First-principles data

Task: estimate the DFT-r2SCAN result for cubic HfTiMoRh (F-43m, #216).
Answer: conventional cell volume 259.5 Å³ and number of formula units Z 4

Task: estimate the DFT-PBEsol result for Mg4HfN4 (P-43m).
Answer: volume of the unit cell (9 atoms) 116.6 Å³ and volume per atom 12.95 Å³

Q: What does r²SCAN+U give for monoclinic K$_2$CuV$_2$O$_6$(O$_2$) (P2$_1$, #4)?
A: The unit cell volume (Z = 2) is 423.0 Å³ and the volume per atom is 16.27 Å³.

Task: estimate the r²SCAN+rVV10 result for tetragonal AgZn$_2$AlTe$_4$ (I-42m, #121).
Answer: volume of the conventional unit cell (16 atoms) 466.6 Å³

Q: What does rMS-RPBEl give for ε-FeSi (P213)?
A: The cell volume is 86.26 Å³ and the number of atoms in the cell is 8.

Task: estimate the r²SCAN+D3(BJ) result for monoclinic Ba$_2$BiSb$_3$Se$_8$ (Cm, #8).
Answer: unit cell volume 865.7 Å³ and number of formula units Z 2

Q: What does DFT (LDA) give for cubic Ga$_4$SbAs$_3$ (P-43m, #215)?
A: The cell volume V is 190.3 Å³ and the number of formula units Z is 1.

Q: What does r²SCAN+U give for monoclinic Ca$_6$AlCr$_3$Si$_6$O$_{24}$ (C2/c, #15)?
A: The unit-cell volume is 1714 Å³ and the number of atoms in the cell is 160.

Task: estimate the DFT-r2SCAN result for monoclinic Ag$_5$SeO$_6$ (C2/m, #12).
Answer: volume of the unit cell (24 atoms) 311.5 Å³ and volume per atom 12.98 Å³

Q: What does DFT-PBEsol give for orthorhombic V$_2$SiGe (Pmc2$_1$, #26)?
A: The cell volume V is 108.8 Å³ and the number of formula units Z is 2.

Q: What does DFT-r2SCAN give for trigonal PbMnTeO$_6$ (P312, #149)?
A: The volume of the conventional unit cell is 122.4 Å³ and the number of formula units Z is 1.

Task: estimate the DFT-PBE result for Cu2ZnSnS4 (I-4).
Answer: volume of the conventional unit cell 327.2 Å³, number of formula units Z 2 and volume per atom 20.45 Å³